DFT results

Crystal & Space group & Method & Remark & Result \\
\hline
CaZrCo2 & P4/mmm & HSE12 & doubtful & unit-cell volume (Z = 1) 80.06 Å³ \\
Ge2SnSSe2 & Imm2, no. 44 & DFT-PBEsol & doubtful: it relaxed to a cell whose proportions differ from the given one's by over 8% & volume of the conventional unit cell (Z = 2) 271.5 Å³ \\
Sr2NF & Fd-3m & DFT-r2SCAN & - & conventional cell volume 1206 Å³; number of formula units Z 16 \\
C11H11FN2OS & P-1, no. 2 & r2SCAN+rVV10 & - & cell volume 527.6 Å³; number of atoms in the cell 54 \\
CuGe2O5 & P-1, no. 2 & DFT-r2SCAN & - & unit cell volume 165.4 Å³; number of atoms in the cell 16; volume per atom 10.34 Å³ \\
titanium tantalum tungsten nitride (Ti2TaW2N5) & P3m1, no. 156 & OFR2 & - & unit cell volume 101.1 Å³; number of atoms in the cell 10 \\
Sc2RhCoGa4 intermetallic & Amm2, no. 38 & DFT-r2SCAN & - & cell volume 255.2 Å³; number of formula units Z 2 \\
calcium magnesium nitride (CaMgN12) & F222, no. 22 & DFT-PBEsol & - & cell volume 668.6 Å³; number of atoms in the cell 56 \\
BaYAuSe3 & Cmcm & r2SCAN+rVV10 & - & cell volume V (Z = 4) 633.6 Å³; volume per atom 26.40 Å³ \\
PbGe14Si & P3m1, no. 156 & GFN1-xTB (tight binding) & - & unit cell volume 401.4 Å³; number of atoms in the cell 16; volume per atom 25.09 Å³ \\
Cu3Ni & P4/mmm & MS-B86bl & - & unit cell volume (Z = 1) 44.67 Å³; volume per atom 11.17 Å³ \\
zirconium titanium carbide (Zr3Ti2C5) & C2/m, no. 12 & PET-OMAD-S (machine-learned potential) & - & unit-cell volume 233.0 Å³; number of atoms in the cell 20 \\
MnCo3 intermetallic & Pm-3m, no. 221 & DFT-PBEsol & doubtful & unit cell volume (Z = 1) 39.69 Å³; volume per atom 9.923 Å³ \\
magnesium cadmium zinc telluride (MgCd2ZnTe4) & R3m, no. 160 & DFT-HSE06 & - & conventional cell volume (hexagonal axes) 800.3 Å³; number of atoms in the cell 24; volume per atom 33.35 Å³ \\
AlGa3AsSb3 & Pmm2 & optB88-vdW & - & unit cell volume (8 atoms) 225.8 Å³ \\
tantalum tungsten titanium carbide (TaWTi2C4) & R3m, no. 160 & HSE03 & - & unit cell volume (hexagonal axes) 247.3 Å³; number of formula units Z 3 \\